Calculations on GdCl4 (C2/m) with r2SCAN+rVV10 shifted to the HSE06 gap yield an energy at which direct absorption first reaches 1 per micrometre of 4.77 eV, a computed absorption edge offset above Eg of 0.09 eV, an energy at which direct absorption first reaches 10 per micrometre of 5.86 eV, a direct optical absorption coefficient α at λ = 589 nm of 0.00 per μm and an ideal solar cell efficiency for a 0.5 μm thick absorber with direct absorption only of 0.0 %.